Computed values

Task: estimate the BEEF-vdW result for rhombohedral Sb2Te3 [R-3m] (+3.6% shear strain between [11-20] and [0001]).
Answer: frequency of the lowest Γ-point optical mode (negative values denote imaginary frequencies) 41.30 cm^-1

Q: What does r2SCAN give for La2Pd17 [R-3m]?
A: The incompressibility is 151 GPa.

Q: What does r2SCAN+rVV10 give for TlBaVS4 [P21/m]?
A: The principal component of the electric field gradient at the vanadium site is -1.58 ×10²¹ V/m², the vanadium electric field gradient (EFG) asymmetry parameter is 0.15, the absolute value of eQV_zz/h at the vanadium nucleus is 1.99 MHz and the highest NQR transition frequency for V is 0.425 MHz.

Task: estimate the r2SCAN+rVV10 with HSE06 band edges result for the point defect Sr(Ag) in AgCuCdGeSe4 [I-4, #82] (in the growth limit that most favours this defect) (remark: further charges may be stable).
Answer: charge-state +1 formation energy (EF at the VB maximum) 1.14 eV and charge-state 0 formation energy (EF at the VB maximum) 1.95 eV

Q: What does r2SCAN give for Pr3WO6(BO3) [P63]?
A: The rms thermal displacement of O atoms parallel to c at 298 K is 0.089 angstrom and the √⟨u_⊥c²⟩ of O at 298 K is 0.090 angstrom.

Q: What does r2SCAN with HSE06 band edges give for interstitial Mg in MgAl2O4 spinel [Fd-3m] (in the growth that favours it most) (remark: further charges may be stable)?
A: The charge-state +2 formation energy (EF at the VB maximum) is -5.74 eV.

Q: What does r2SCAN+rVV10 give for Rb3Sb2OCl10 [I4/mmm]?
A: The oxygen 2p occupation number per atom is 5.1, the centroid of the occupied O 2p PDOS (EF = 0) is -3.87 eV, the chlorine 3p occupation number per atom is 5.5 and the centroid of the occupied Cl 3p PDOS (EF = 0) is -3.27 eV.

Task: estimate the HSE06+D3(BJ) result for GeSbS3 [R-3, #148] (lattice fixed to that of GeSbSe3).
Answer: calculated smallest valence-to-conduction band gap at the same k-point 1.282 eV

Q: What does PBEsol give for ordered PbS0.25Se0.5Te0.25 [R3m, #160] (under 6 GPa)?
A: The frequency of the lowest Γ-point optical mode (negative values denote imaginary frequencies) is 47.85 cm^-1.

Task: estimate the r2SCAN with HSE06 band edges result for crystalline HfTaN2 on amorphous HfO2 with 7 O/nm² between them (remark: a learned potential made the glass; doubtful).
Answer: p-type Schottky barrier 3.412 eV

Task: estimate the HSE06 result for CaBeO2 [I-42d, #122].
Answer: calculated band gap Eg 6.74 eV

Task: estimate the r2SCAN+rVV10 with HSE06 band edges result for the point defect H(i) in CuMgInTe3 [Cm, #8] (in the growth limit that most favours this defect).
Answer: charge-state +1 formation energy (EF at the VB maximum) 1.10 eV, charge-state 0 formation energy (EF at the VB maximum) 1.94 eV and charge-state -1 formation energy (EF at the VB maximum) 2.38 eV